Simulation summary

Calculations on orthorhombic ordered Sn1.5Si1.5N4 (Imm2) with DFT-HSE06 yield a cell volume of 296.2 Å³, a number of atoms in the cell of 28 and a volume per atom of 10.58 Å³.
With r²SCAN+rVV10, we obtain for CsLiHg2S3 (Pmm2) a cell volume (7 atoms) of 180.1 Å³.